Simulation summary

| compound | symmetry | case | functional | result |
|---|---|---|---|---|
| Be12Mo | I4/mmm | point defect Be_Mo^×, 52-atom simulation cell | mBEEF | density of electronic states g(E) within roughly 0.4 eV on either side of the Fermi level 0.152 states/eV per atom |
| Mo3S5Se3Ti | Cm | point defect Sb_Se (site 2 of 3), 1 of 6 replaced | rVV10 | density of electronic states g(E) within roughly 0.4 eV on either side of the Fermi level 0.547 states/eV per atom |
| Cu2PdTi2Zn2 | R-3m | point defect Pd_Zn^×, 28-atom simulation cell | r²SCAN+D3(BJ) | density of electronic states g(E) within roughly 0.4 eV on either side of the Fermi level 0.525 states/eV per atom; spin polarization near E_F -0.02 %; total spin magnetic moment of the cell 4.802 μB; largest single-site spin moment (m_max) 0.597 μB |
| TaWSSe3 | Cm | - | rev-vdW-DF2 | density of electronic states g(E) within roughly 0.4 eV on either side of the Fermi level 0.349 states/eV per atom |